rev-vdW-DF2 predicts that monoclinic FrTaCl6 in C2/c, monoclinic has a unit cell volume of 938.2 Å³ and a number of formula units Z of 4.
r²SCAN gives trigonal Pb5ZnS6 in P-3m1, trigonal a volume of the conventional unit cell (12 atoms) of 296.7 Å³.
GFN1-xTB (tight binding) predicts that Si-XII has a cell volume V (hexagonal axes, 24 atoms) of 477.4 Å³.
r2SCAN+D3(BJ) gives rhombohedral KBe2BO3F2 in R32, rhombohedral a unit-cell volume (hexagonal axes, 27 atoms) of 298.4 Å³ and a volume per atom of 11.05 Å³.
PBE gives Cd4Zn2S5Te in P3m1 a conventional cell volume of 306.8 Å³ and a number of formula units Z of 1.
PET-OMAD-S (machine-learned potential) gives tetragonal K2H2S in I4/mmm, tetragonal a volume of the unit cell of 195.7 Å³ and a number of formula units Z of 2.
PET-OMat-S (machine-learned potential) gives Co2PtPdNi8 in Pm a conventional cell volume of 140.1 Å³ and a number of formula units Z of 1.
r²SCAN predicts that orthorhombic La2Cu3In5 in Ibam, orthorhombic has a cell volume (Z = 4) of 908.0 Å³.
r²SCAN gives BaLaCuS3 in Pnma a conventional cell volume of 570.7 Å³ and a number of formula units Z of 4.
r²SCAN predicts that Zn2PtO4 in Imma has a unit cell volume (28 atoms) of 312.8 Å³ and a volume per atom of 11.17 Å³.
r2SCAN+D3(BJ) gives hexagonal Ti4In3 in P6/mmm, hexagonal a unit cell volume (7 atoms) of 130.4 Å³.
GFN1-xTB (tight binding) predicts that monoclinic SnGeSi3 in C2/m, monoclinic has a unit cell volume (20 atoms) of 483.7 Å³.